Calculated properties

Gd3 In1 O6 in R$\bar{3}$ | HSE06 hybrid DFT | theoretical minimum direct band gap: 5.20 eV
B20 FeGe in P213 | r2SCAN meta-GGA | formation energy: 0.1 eV per atom
CeCr2Si2C in P4/mmm, (102) surface | r2SCAN meta-GGA | workfunction: 3.8 eV
Pd(001)/spinel-type ZnAl$_{2}$O$_{4}$(001) interface | r²SCAN+rVV10 (remark: this method failed a lab check: a work of adhesion's change between two substrates) | interfacial cleavage energy: 1.15 J/m2 | work of adhesion (lesser of the work of separation and twice the metal surface energy): 1.15 J/m2 | contact angle: 117 degrees
CaNi5 in P6/mmm | r2SCAN meta-GGA | average net Bader charge per Ca atom: 1.36 e | average net Bader charge per Ni atom: -0.27 e
Co1 Cr2 S3 Se1 in Imm2 | r2SCAN meta-GGA | Bader volume averaged over Co sites: 13.4 Å^3 | Bader volume averaged over Cr sites: 9.8 Å^3 | Bader volume averaged over Se sites: 25.2 Å^3 | Bader volume averaged over S sites: 22.8 Å^3
Ge1 Pd6 Sb1 in P4/mmm | r2SCAN meta-GGA | CIE 1976 lightness: 85 | a* value: 0.00 | yellowness (b*): 2 | C*: 2
Hf1 In1 Pd1 Rh1 in F$\bar{4}$3m | r2SCAN meta-GGA | plasma frequency ω$_{p}$: 4.99 eV | rms electron group velocity at E$_{F}$: 5.36 ×10⁵ m/s | product of resistivity and mean free path: 10.9 ×10⁻¹⁶ Ω m²